Calculated properties

Calculations on C14 HfCr2 with r2SCAN yield a density of 10.44 g/cm³, an energy above competing phases of 107 meV/atom, a cohesive energy of 4.34 eV/atom and a states at Fermi level of 0.57 per eV per atom. When HfCr2 (P63/mmc) is measured, the density is 10.2 g/cm³ (C14). Calculations on a (013) slab of orthorhombic MgAlCrO4 (space group Imma) (outermost layer half a plane of Cr, subsurface 2 O, from the bulk band edges) with r2SCAN+U yield a surface ionization energy of 5.88 eV. Calculations on the 119Sn Mössbauer spectrum of tetragonal La2Pd4Al3Sn (space group P-4m2) with r2SCAN yield an isomer shift against CaSnO3 or SnO2 (Sn) of 1.65 mm/s, a quadrupole splitting (Sn) of 0.69 mm/s, a field gradient Vzz (Sn) of -8.31 ×10²¹ V/m² and a field gradient's asymmetry (Sn) of 0.00. Calculations on ZrNiAl-type GdPdAl with r2SCAN yield a nearest neighbours (Pd–Al) of 2.65 Å and a nearest neighbours (Gd–Pd) of 2.96 Å.